Calculated properties

phonons alone in PBEsol, with the spins held in order, at 300 K predicts that AuCrTe₄ (space group P2/m) has an electron MFP for e-ph scattering ℓ_e-ph(300 K) of 8.7 nm and a phonon-limited electrical resistivity at 300 K of 101.68 μΩ cm. phonons alone in PBEsol, with the spins held in order, at 300 K gives Fe5Al4 (space group I4/mmm) an electron MFP for e-ph scattering ℓ_e-ph(300 K) of 7.0 nm and a phonon-limited electrical resistivity at 300 K of 24.13 μΩ cm.